Ba2BiVO6 (space group Cmc21) was studied in r²SCAN, where its quadrupole coupling size (Bi) equals 316 MHz, its highest NQR line (Bi) equals 51.5 MHz, its field gradient Vzz (V) equals -2.73 ×10²¹ V/m², its field gradient's asymmetry (V) equals 0.64, its quadrupole coupling size (V) equals 3.43 MHz and its highest NQR line (V) equals 0.704 MHz. Ca1 Sb1 Zr1 (space group I4/mmm) was studied in r2SCAN+rVV10, where its quadrupole coupling size (Zr) equals 14.7 MHz, its highest NQR line (Zr) equals 4.04 MHz, its field gradient Vzz (Sb) equals 1.36 ×10²¹ V/m², its field gradient's asymmetry (Sb) equals 0.00, its quadrupole coupling size (Sb) equals 17.8 MHz and its highest NQR line (Sb) equals 5.35 MHz. Within r²SCAN, Cs3NaZn2H8 (space group P-3m1) is found to have a quadrupole coupling size (Zn) of 8.42 MHz and a highest NQR line (Zn) of 2.53 MHz. Au1 Ba1 P1 Ru1 (space group P4/nmm) was studied in r²SCAN, where its quadrupole coupling size (Ru) equals 82.5 MHz, its highest NQR line (Ru) equals 24.8 MHz, its field gradient Vzz (P) equals -1.69 ×10²¹ V/m² and its field gradient's asymmetry (P) equals 0.00. Br4 Cs2 I2 Pa1 (space group C2/m) was studied in r2SCAN+rVV10, where its quadrupole coupling size (I) equals 208 MHz, its highest NQR line (I) equals 60.4 MHz, its field gradient Vzz (Br) equals 6.58 ×10²¹ V/m², its field gradient's asymmetry (Br) equals 0.50, its quadrupole coupling size (Br) equals 49.1 MHz and its highest NQR line (Br) equals 25.6 MHz. Al1 B2 Ir5 Zr2 (space group P4/mbm) was studied in r²SCAN, where its quadrupole coupling size (Al) equals 2.21 MHz, its highest NQR line (Al) equals 0.662 MHz and its field gradient's asymmetry (B) equals 0.10. Li2CaHfCl8 (space group P-1) was studied in r2SCAN+rVV10, where its quadrupole coupling size (Ca) equals 2.90 MHz, its highest NQR line (Ca) equals 0.568 MHz, its field gradient Vzz (Hf) equals 16.1 ×10²¹ V/m², its field gradient's asymmetry (Hf) equals 0.57, its quadrupole coupling size (Hf) equals 1313 MHz and its highest NQR line (Hf) equals 272 MHz. CaCoRuB2 (space group I-4m2) was studied in r²SCAN, where its quadrupole coupling size (Co) equals 35.2 MHz, its highest NQR line (Co) equals 7.55 MHz, its field gradient Vzz (Ru) equals 13.5 ×10²¹ V/m², its field gradient's asymmetry (Ru) equals 0.00, its quadrupole coupling size (Ru) equals 150 MHz and its highest NQR line (Ru) equals 44.9 MHz. Within r²SCAN, Li2 O6 Pu1 Rb2 (space group R-3m) is found to have a quadrupole coupling size (Li) of 0.405 MHz, a highest NQR line (Li) of 0.203 MHz, a field gradient Vzz (O) of 5.64 ×10²¹ V/m², a field gradient's asymmetry (O) of 0.03, a quadrupole coupling size (O) of 3.49 MHz and a highest NQR line (O) of 1.05 MHz. Ba2 Ge1 S5 Sc1 (space group Cmc2_1) was studied in r2SCAN+rVV10, where its quadrupole coupling size (Ge) equals 38.2 MHz and its highest NQR line (Ge) equals 6.15 MHz. Cu1 Ga1 S1 Se1 (space group Cc) was studied in r²SCAN, where its quadrupole coupling size (S) equals 11.8 MHz and its highest NQR line (S) equals 6.70 MHz. Within r²SCAN, Ba4 Ca5 Sr4 (space group I4/m) is found to have a quadrupole coupling size (Sr) of 12.0 MHz and a highest NQR line (Sr) of 1.99 MHz.